formula & method & unit cell volume [Å³] & number of formula units Z & volume per atom [Å³] \\
\hline
hexagonal DyH3 & DFT (r2SCAN) & 227.3 & 6 & 9.470 \\